Simulation summary

Crystal & Space group & Case & Functional & Surface electron affinity [eV] \\
\hline
YAlS3 & Pnma & (010) surface, ending in half a plane of Al over S, from the bulk band edges & HSE06 & 3.17 \\
BaSb2O6 & P-31m & (0001) surface, ending in half a plane of Ba over 3 O, from the bulk band edges & r2SCAN & 1.07 \\